DFT results

[DFT (r2SCAN)] BaSe3 in P-42_1m, no. 113: total magnetic moment per formula unit = 0.00 μB
[r²SCAN+rVV10] Ba2PdH4 in I4/mmm, no. 139: total magnetic moment per formula unit = 0.00 μB
[hybrid DFT (HSE06)] CrAlS3 in Cmc2_1, no. 36: total magnetic moment per formula unit = 3.0 μB
[DFT (r2SCAN)] L12 Pt3Ag in Pm-3m, no. 221: total magnetic moment per formula unit = 0.00 μB
[DFT (r2SCAN)] SrRh2Sb2 in I4/mmm (remark: the magnetic order is undecided): total magnetic moment per formula unit = 0.91 μB
[HSEsol] CsCdBr3 in P6_3/mmc, no. 194: total magnetic moment per formula unit = 0.00 μB
[DFT (r2SCAN)] GaHf2O4 in Pc, no. 7: total magnetic moment per formula unit = 0.00 μB
[DFT (r2SCAN)] LaMo2Al20 in Fd-3m, no. 227: total magnetic moment per formula unit = 0.00 μB
[hybrid DFT (HSE06)] Ba2V3O9 in P2_1, no. 4 (remark: other calculations of this phase find no net moment): total magnetic moment per formula unit = 1.00 μB
[DFT (r2SCAN)] AlNp6O12 in R-3, no. 148: total magnetic moment per formula unit = 21.00 μB
[DFT (r2SCAN)] Sb3AsTe6 in R3m, no. 160: total magnetic moment per formula unit = 0.00 μB
[PBEsol+SOC] MgCdCoAs2O8 in P1, no. 1 (remark: another spin order may be lower): total magnetic moment per formula unit = 3.00 μB
[r²SCAN+U] FeSnF6 in P-1, no. 2: total magnetic moment per formula unit = 0.00 μB
[r²SCAN+rVV10] Na2BeI4 in Fddd, no. 70: total magnetic moment per formula unit = 0.00 μB
[DFT (r2SCAN)] Pt3InGe5 in Imm2, no. 44: total magnetic moment per formula unit = 0.00 μB
[HSEsol] Cs2PtSb2 in Cmcm, no. 63: total magnetic moment per formula unit = 0.00 μB